First-principles data

| compound | space group | functional | remark | result |
|---|---|---|---|---|
| ZnSnP₂ | P-4m2 | r²SCAN | signs depend on the cell's orientation | ionic Pockels coefficient r51 -0.66 pm/V; ionic Pockels coefficient r13 -0.92 pm/V |
| MgCoF₆ | P-31c | r2SCAN+U | - | mean Co spin magnetic moment including the spin polarization it induces 1 μB |